Calculated properties

Q: What does HSE06 give for SrGe7P12(10-11) surface (R-3, #148) (Sr-terminated, with Ge beneath, from the bulk band edges)?
A: The VBM depth below vacuum is 3.95 eV.